Computed values

r²SCAN+rVV10 predicts that LiIn3GaP3TeS (Imm2, No. 44) has a cell volume V of 498.0 Å³ and a number of formula units Z of 2.
r²SCAN gives HfScW2Mo2 (Imm2, No. 44) a cell volume V of 217.7 Å³ and a number of formula units Z of 2.